Calculated properties

Task: estimate the r2SCAN + spin-orbit coupling result for holes in orthorhombic CuS (Cmcm) (remark: The undoped crystal's own electrons and holes change the coefficient by 10 μV/K or more up to 10²¹ per cm³ at 300 K, up to 10²¹ at 600 K and up to 10²¹ at 900 K, and the second set's often at heavier doping and lower temperature too. Those values hang on the overlap, and on giving electrons and holes the same relaxation time. r2SCAN can close a real gap. HSE06 gives these bands no gap).
Answer: Seebeck coefficient at 600 K (doping 1e+18 per cm³) 16 μV/K, Seebeck coefficient at 600 K (doping 1e+19 per cm³) 16 μV/K, Seebeck coefficient at 600 K (doping 1e+20 per cm³) 16 μV/K and Seebeck coefficient at 600 K (doping 1e+21 per cm³) 14 μV/K